| Crystal | Symmetry | Theory | Percentage of hole resistivity due to acoustic phonon scattering (rounded to the nearest 5%) [%] | Hole momentum relaxation time [fs] | Hole mobility μ_h along the tetragonal, trigonal or hexagonal c axis [cm²/(V s)] | Hole mobility μ_h along the most favorable axis, calculated with full matrix elements [cm²/(V s)] | Thermopower magnitude at a hole density of 10¹⁸ cm⁻³ from the same model [uV/K] | Valence-band DOS mass m*_DOS based on HSE06 band energies [mₑ] |
|---|---|---|---|---|---|---|---|---|
| GeS₂ | P4₂/nmc, tetragonal | PBEsol, with HSE06's band energies | 5 | 6 | 0.0 | 16 | 650 | 6.63 |